Calculated properties

We ran DFT (r2SCAN) on ordered Hf0.25Ti0.75N (space group #65) and found that its net magnetic moment is 0.0 μB per atom.

When Al1 Ga2 Pd1 Y1 (space group #119) is calculated with DFT (r2SCAN), the interband ε2 (3 eV) is 12 and the interband ε2 (5 eV) is 8.3.